Q: What does DFT-r2SCAN give for SnPd6Mg5 [#65]?
A: The optical absorption per unit volume of a small spherical particle in water between 400 and 700 nm is 34 μm²/μm³ and the optical absorption per unit volume of a small spherical particle in water between 700 and 1350 nm is 2.7 μm²/μm³.

Task: estimate the DFT-r2SCAN result for FeNiRuAl [F-43m].
Answer: optical absorption per unit volume of a small spherical particle in water between 400 and 700 nm 10 μm²/μm³ and optical absorption per unit volume of a small spherical particle in water between 700 and 1350 nm 5.2 μm²/μm³

Q: What does r²SCAN+rVV10 give for La4Sb2PSe [#10]?
A: The optical absorption per unit volume of a small spherical particle in water between 400 and 700 nm is 11 μm²/μm³ and the optical absorption per unit volume of a small spherical particle in water between 700 and 1350 nm is 4.1 μm²/μm³.

Q: What does DFT-r2SCAN give for In21Pd10Pr4 [#12]?
A: The optical absorption per unit volume of a small spherical particle in water between 400 and 700 nm is 15 μm²/μm³ and the optical absorption per unit volume of a small spherical particle in water between 700 and 1350 nm is 4.6 μm²/μm³.